r2SCAN meta-GGA gives Sr3DyRhO6 (R-3c) a Cv (T = 50 K) of 41 J/(mol K), a Cv (T = 100 K) of 109 J/(mol K), a Cv (T = 200 K) of 191 J/(mol K), a Cv (T = 298 K) of 228 J/(mol K), a Cv (T = 600 K) of 261 J/(mol K) and a Cv (T = 1000 K) of 270 J/(mol K).